Cs1 Hf5 N8 Ta2 [P6̄m2, No. 187]; r2SCAN; volume of the conventional unit cell (16 atoms) 201.0 Å³
Nb1 O16 Rh4 V3 [P1, No. 1]; r2SCAN+U; unit cell volume (24 atoms) 252.5 Å³
In3AlPSb3 [Amm2]; PET-MAD-S 1.6 (machine-learned potential); volume of the conventional unit cell 497.8 Å³; number of formula units Z 2
Au2 Ga1 In1 [P6₃/mmc, No. 194]; r2SCAN; conventional cell volume 165.8 Å³; number of atoms in the cell 8
Cd1 Hg3 S2 Te2 [R3m, No. 160]; r2SCAN; unit cell volume (hexagonal axes) 733.0 Å³; number of atoms in the cell 24
hcp silver; PBEsol; cell volume 33.45 Å³; number of atoms in the cell 2; volume per atom 16.72 Å³
AgSbTe2 [R-3m]; r2SCAN+rVV10; volume of the unit cell (hexagonal axes) 333.6 Å³; number of formula units Z 3
Al2 Nb1 Rh2 W1 [Imm2, No. 44]; HSEsol; volume of the unit cell (Z = 2) 172.2 Å³
Al4 As2 B24 Ba1 W24 [P4̄2m, No. 111]; r2SCAN; unit-cell volume (Z = 1) 643.5 Å³
Cr1 P1 Pd5 [P4/mmm, No. 123]; PBEsol; unit cell volume 101.2 Å³; number of atoms in the cell 7; volume per atom 14.46 Å³
Cu3Sc [I4/mmm]; r2SCAN+SOC; volume of the unit cell (Z = 2) 111.0 Å³
Bi2 Ca1 [Cmcm, No. 63]; r2SCAN; unit cell volume 375.2 Å³; number of atoms in the cell 12
Ni6 Pd1 W1 [P4/mmm, No. 123]; PET-OMat-S (machine-learned potential); volume of the conventional unit cell (Z = 1) 95.48 Å³
Sn2 Sr2 Zn1 [C2/m, No. 12]; r2SCAN; unit-cell volume (20 atoms) 594.4 Å³
Ba2 Bi3 In2 [C2/m, No. 12]; r2SCAN; unit-cell volume 1074 Å³; number of formula units Z 4; volume per atom 38.34 Å³
Nb1 O8 V1 Y2 [I4̄m2, No. 119]; MACE-MPA-0 (machine-learned potential); unit cell volume 349.0 Å³; number of atoms in the cell 24; volume per atom 14.54 Å³
Ge1 Si2 [C2/m, No. 12]; PET-OMat-S (machine-learned potential); cell volume (12 atoms) 256.6 Å³; volume per atom 21.38 Å³
Hf1 N6 Ta5 [P6̄m2, No. 187]; PBEsol; conventional cell volume (Z = 1) 127.0 Å³
N8 Pb3 Si3 [P6̄, No. 174]; WC; cell volume (Z = 1) 192.4 Å³
Cs2 K2 Nb4 S11 [C2, No. 5]; r2SCANh; unit-cell volume (Z = 2) 1115 Å³; volume per atom 29.33 Å³
Cu2 O5 Si2 [Ccc2, No. 37]; r2SCAN+U+rVV10; unit cell volume 529.6 Å³; number of atoms in the cell 36
Cu2 Li5 Si2 [P3̄m1, No. 164]; r2SCAN+rVV10; unit cell volume 118.9 Å³; number of formula units Z 1
Mn5Ge3O12 [I41/a]; r2SCAN+U; unit cell volume 1774 Å³; number of formula units Z 8
Bi6 P1 Sb1 Si4 Zn4 [P1, No. 1]; PBEsol; conventional cell volume 447.7 Å³; number of formula units Z 1; volume per atom 27.98 Å³
L12 Pd₃Sn [Pm3̄m, No. 221]; vdW-DF2; cell volume (4 atoms) 73.44 Å³; volume per atom 18.36 Å³
O6 Rh2 Sr1 [P3̄1m, No. 162]; PBEsol (remark: doubtful); unit cell volume 121.2 Å³; number of formula units Z 1
Ag1 Al1 [Pmmn, No. 59]; MACE-MPA-0 (machine-learned potential); unit cell volume (4 atoms) 67.00 Å³
Co1 V7 [I4/mmm, No. 139]; r2SCAN; unit-cell volume (Z = 2) 203.1 Å³
Zn2SiO5 [Imm2]; r2SCAN; unit-cell volume (32 atoms) 434.2 Å³
C2 Cs2 O6 Pd1 [C2/m, No. 12]; r2SCAN; unit cell volume (22 atoms) 390.1 Å³; volume per atom 17.73 Å³
In5AlAs4Sb2 [P3m1]; LDA; volume of the conventional unit cell (Z = 1) 347.4 Å³
Ca2SiGeO6 [Pmc21]; PBEsol; cell volume 256.8 Å³; number of formula units Z 2